Na3PS4 [I-43m] by DFT-r2SCAN => volume of the unit cell 339.7 Å³, number of atoms in the cell 16
magnesium orthogermanate [Fd-3m, No. 227] by AM05 => volume of the unit cell (56 atoms) 569.7 Å³, volume per atom 10.17 Å³
F6Fr2Ti [Fm-3m, No. 225] by DFT-HSE06 => volume of the unit cell (36 atoms) 823.7 Å³, volume per atom 22.88 Å³
S4SiTe [C2221, No. 20] by r²SCAN+rVV10 => volume of the unit cell (Z = 4) 656.6 Å³, volume per atom 27.36 Å³
RbAuCl2 [I4/mcm] by r²SCAN+rVV10 => volume of the unit cell (16 atoms) 460.5 Å³
ordered ZnSe0.8Te0.2 [Imm2, No. 44] by PET-OMAD-S (machine-learned potential) => volume of the unit cell 468.5 Å³, number of atoms in the cell 20
MnNbP2 [P-3m1, No. 164] by MACE-MPA-0 (machine-learned potential) => volume of the unit cell (Z = 1) 56.96 Å³
ordered Ru3Zn2Si0.5Ge0.5 [C2/m, No. 12] by DFT-HSE06 => volume of the unit cell 317.3 Å³, number of atoms in the cell 24, volume per atom 13.22 Å³
AsBaPd2Sn [P21/m, No. 11] by DFT-r2SCAN => volume of the unit cell 225.7 Å³, number of atoms in the cell 10
Cr3O8 [Cmmm, No. 65] by DFT-r2SCAN => volume of the unit cell (Z = 2) 243.1 Å³
HfMn2 [R-3m, No. 166] by DFT-r2SCAN => volume of the unit cell (hexagonal axes) 280.3 Å³, number of atoms in the cell 18
ramsdellite titania by r²SCAN+rVV10 => volume of the unit cell 133.3 Å³, number of formula units Z 4
lithium indium selenide [P-4m2, No. 115] by SevenNet-l3i5 (machine-learned potential) => volume of the unit cell 108.3 Å³, number of formula units Z 1
O3SnTi [R3m, No. 160] by r²SCAN+rVV10 => volume of the unit cell (hexagonal axes) 186.9 Å³, number of atoms in the cell 15
TiWGe2Si2 [Amm2] by DFT-r2SCAN => volume of the unit cell 174.2 Å³, number of formula units Z 2, volume per atom 14.52 Å³
CRuZr [P-62m, No. 189] by PET-MAD-S 1.6 (machine-learned potential) => volume of the unit cell 113.7 Å³, number of formula units Z 3
O12Pb3Sr4Zr [P-1, No. 2] by DFT-PBEsol => volume of the unit cell 287.6 Å³, number of atoms in the cell 20
CaGeSeO6 [P312] by SevenNet-l3i5 (machine-learned potential) => volume of the unit cell (Z = 1) 109.5 Å³
NaGdMg2Mo6O16 [P3m1] by r²SCAN+U => volume of the unit cell 305.0 Å³, number of formula units Z 1
ErPS [Pnma, No. 62] by DFT-r2SCAN => volume of the unit cell (24 atoms) 463.4 Å³
Ti3SiN2 [P63/mmc] by DFT-r2SCAN => volume of the unit cell 135.7 Å³, number of formula units Z 2, volume per atom 11.31 Å³
Ru3Pt2NiAl2 [P4/mmm] by DFT-r2SCAN => volume of the unit cell 107.9 Å³, number of formula units Z 1
K2AcLuSe4 [P2/m] by MACE-MPA-0 (machine-learned potential) => volume of the unit cell (8 atoms) 255.2 Å³
GeN4PbSi [Pm, No. 6] by DFT-PBEsol => volume of the unit cell (Z = 2) 179.5 Å³, volume per atom 12.82 Å³
NH4CdCl3-type rubidium lead triiodide by DFT-PBEsol => volume of the unit cell (Z = 4) 838.9 Å³
CdHgSTe [Cm, No. 8] by PET-OMAD-S (machine-learned potential) => volume of the unit cell 470.3 Å³, number of formula units Z 4, volume per atom 29.40 Å³
Na4Sb2Zn [R-3m, No. 166] by SOGGA => volume of the unit cell (hexagonal axes, Z = 3) 658.5 Å³
Cu3Ni2Pt [Cm, No. 8] by EAM (force field) => volume of the unit cell 138.6 Å³, number of formula units Z 2
CoCr2H5 [I4mm, No. 107] by DFT-r2SCAN => volume of the unit cell 115.0 Å³, number of formula units Z 2, volume per atom 7.190 Å³
As2GaIn2P [I-4m2, No. 119] by PBE+D3(BJ) => volume of the unit cell 307.2 Å³, number of atoms in the cell 12
AlAuTe2 [I-42d, No. 122] by DFT-r2SCAN => volume of the unit cell (16 atoms) 480.3 Å³
NO4Zr [P-1, No. 2] by r²SCAN+rVV10 => volume of the unit cell 905.0 Å³, number of formula units Z 12, volume per atom 12.57 Å³